At the DFT-HSE06 level, orthorhombic Ir6Zn3Al2Ga (space group Immm) shows a unit cell volume of 323.3 Å³ and a number of formula units Z of 2. At the DFT-HSE06 level, wolframite-type indium tantalate shows a volume of the conventional unit cell of 145.1 Å³ and a number of formula units Z of 2. According to BLYP, vacancy-ordered double perovskite cesium tellurium chloride has a volume of the conventional unit cell of 1378 Å³, a number of atoms in the cell of 36 and a volume per atom of 38.28 Å³. According to DFT (LDA), trigonal Al3NAs2 (space group P3m1) has a unit cell volume of 107.2 Å³, a number of formula units Z of 1 and a volume per atom of 17.87 Å³. According to DFT-r2SCAN, Bi2PtO4 (space group P4/ncc) has a conventional cell volume of 451.9 Å³, a number of atoms in the cell of 28 and a volume per atom of 16.14 Å³. At the DFT-r2SCAN level, ZnAl (space group R-3m) shows a unit cell volume (hexagonal axes, Z = 6) of 182.9 Å³. At the DFT-r2SCAN level, HgF2 (space group Pnma) shows a volume of the unit cell of 155.5 Å³ and a number of atoms in the cell of 12. According to DFT-PBEsol, Rh2NiGe (space group P4/mmm) has a unit-cell volume of 51.17 Å³ and a number of atoms in the cell of 4. At the CHGNet 0.3.0 (machine-learned potential) level, Ca2CoO3 (space group Immm) shows a cell volume of 154.4 Å³ and a number of formula units Z of 2. According to DFT-r2SCAN, monoclinic In5P2AsBi2 (space group Cm) has a volume of the conventional unit cell (20 atoms) of 617.0 Å³ and a volume per atom of 30.85 Å³. According to DFT-r2SCAN, tetragonal Mg3HfRh4 (space group P4/mmm) has a volume of the conventional unit cell of 122.2 Å³, a number of atoms in the cell of 8 and a volume per atom of 15.28 Å³. According to DFT-r2SCAN, tetragonal NaPd3Hg5 (space group P4/nmm) has a cell volume (18 atoms) of 362.9 Å³ and a volume per atom of 20.16 Å³. At the DFT-HSE06 level, tetragonal MnNbZn6 (space group P4/mmm) shows a cell volume V (8 atoms) of 120.6 Å³. According to DFT-PBEsol, CsPdO6Br (space group P312) has a unit cell volume of 147.5 Å³, a number of formula units Z of 1 and a volume per atom of 16.39 Å³. According to r²SCAN+rVV10, tetragonal Zn2GeTe4 (space group I-42m) has a unit-cell volume of 423.1 Å³ and a number of atoms in the cell of 14. According to DFT-r2SCAN, orthorhombic BaMgZn2 (space group Amm2) has a volume of the unit cell of 221.6 Å³ and a number of atoms in the cell of 8.